Computed values

When Ag2RbAsS4 in I222, #23 is calculated with r2SCANh, the net moment is 0.0 μB/atom.

When PuCaLiO5 in C2/c, #15 is calculated with r2SCAN+U, the energy above hull is 52 meV/atom and the density is 5.58 g/cm³.

We ran r2SCAN meta-GGA on CrCo3Se4 in P-43m, #215 and found that its elastic constant (C11) is 67.6 GPa, its elastic constant (C12) is 20.1 GPa and its elastic constant (C44) is 23.9 GPa.

When CuBaSiTe3 in Pc, #7 is calculated with r2SCAN+rVV10, the mean electron mass is 0.99 m_e.

When Fm-3m GeTe(100) on P42/mnm MgF2(100) is calculated with r2SCAN+rVV10, the work of separation is 0.23 J/m², the shortest distance across is 3.23 Å and the interface dipole is -0.33 eV.

We ran r2SCAN meta-GGA on IrMo2Ta3 in P4/mmm, #123 and found that its interband ε2 (3 eV) is 15 and its interband ε2 (5 eV) is 16.

When BaCaAu4In2 in R-3m is calculated with r2SCAN meta-GGA (remark: metallic, and in good metals electrons carry most of the heat), the bulk over shear modulus is 2.58, the longitudinal sound speed is 2.78 km/s, the transverse sound speed is 1.41 km/s, the mean sound speed is 1.58 km/s, the Debye temperature is 161 K and the minimum lattice thermal conductivity is 0.36 W/(m K).

We ran r2SCAN meta-GGA on Na3TeO3F3 in R3, #146 and found that its electrons per atom (filled shells, Te 5s) is 0.7, its band centre from the valence band top (filled shells, Te 5s) is -8.86 eV, its electrons per atom (filled shells, Te 5p) is 1.2, its band centre from the valence band top (filled shells, Te 5p) is -4.59 eV, its electrons per atom (filled shells, O 2p) is 5.1 and its band centre from the valence band top (filled shells, O 2p) is -1.09 eV.